r²SCAN+rVV10 run on AsIn2LiSeTe (space group P-4m2), (001)-oriented surface, against: TiO2 finished: E_vac − E_VBM (semilocal DFT) = 4.42 eV, surface semi-local DFT electron affinity (EA) = 3.72 eV
DFT (r2SCAN) run on O3PbTh (space group P4/nmm), (001)-oriented surface finished: E_vac − E_VBM (semilocal DFT) = 4.77 eV, surface semi-local DFT electron affinity (EA) = 2.15 eV
r²SCAN+rVV10 run on Ge2SeTe2 (space group Fdd2), (110)-oriented surface finished: E_vac − E_VBM (semilocal DFT) = 5.52 eV, surface semi-local DFT electron affinity (EA) = 3.95 eV
r²SCAN+rVV10 run on YSBr (space group Pmmn), (010) surface, atoms: as cut finished: E_vac − E_VBM (semilocal DFT) = 5.58 eV, surface semi-local DFT electron affinity (EA) = 2.37 eV